formula, symmetry, system, functional, remark, result
La6O12W, R-3, "La interstitial, at the chemical potential limit most favorable to the defect", r²SCAN with HSE06 band edges, further charges may be stable, formation energy (EF = Eg/2) 1.20 eV
Fe2TiZr, P4/mmm, -, r2SCAN meta-GGA, -, density of states at the Fermi energy 0.69 per eV per atom